Crystal & Symmetry & Theory & Result \\
\hline
Sc3AlC3 & Pmma & r2SCAN+rVV10 & unit cell volume (Z = 2) 203.6 Å³; volume per atom 14.54 Å³ \\
Fe$_{2}$PdAl$_{2}$B$_{2}$ & Cmmm & r²SCAN & unit cell volume (14 atoms) 147.7 Å³ \\
Bi$_{25}$VO$_{40}$ & C2 & r²SCAN & unit cell volume (132 atoms) 2185 Å³ \\
Al$_{2}$TaNbO$_{8}$ & P2 & MACE-MPA-0 (machine-learned potential) & unit cell volume 124.9 Å³; number of formula units Z 1 \\
CrCd7Si8As4P12 & P1 & r2SCANh & unit cell volume 689.6 Å³; number of atoms in the cell 32 \\
NaIn(CO$_{3}$)$_{2}$ & R$\bar{3}$ & r²SCAN & unit cell volume (hexagonal axes) 335.1 Å³; number of formula units Z 3 \\
chalcopyrite copper aluminum disulfide & - & r²SCAN & unit cell volume 293.9 Å³; number of formula units Z 4 \\
scandium aluminate (ScAlO$_{3}$) & R3c & GGA-PBEsol & unit cell volume (hexagonal axes, Z = 6) 292.5 Å³ \\
Hf$_{22}$N$_{23}$ & P$\bar{3}$m1 & r²SCAN & unit cell volume (45 atoms) 540.9 Å³ \\
Hg$_{2}$AsCl & R3m & GGA-PBEsol & unit cell volume (hexagonal axes) 358.1 Å³; number of formula units Z 3; volume per atom 29.84 Å³ \\
TiWGe & I4mm & GGA-PBEsol & unit cell volume (Z = 2) 91.07 Å³; volume per atom 15.18 Å³ \\
VRuRh$_{2}$ & P4/mmm & r²SCAN & unit cell volume 53.68 Å³; number of formula units Z 1 \\
rock-salt ZrC & Fm-3m & GGA-PBE & unit cell volume (8 atoms) 104.3 Å³ \\
ZrTe$_{2}$O$_{8}$ & P$\bar{3}$m1 & PET-OMAD-S+D3(BJ) (machine-learned potential) & unit cell volume 191.0 Å³; number of formula units Z 1 \\
Cs2Te & Fm-3m & WC & unit cell volume (Z = 4) 674.2 Å³ \\
lutetium oxyiodide (LuOI) & P4/nmm & r2SCAN+D3(BJ) & unit cell volume 136.0 Å³; number of atoms in the cell 6 \\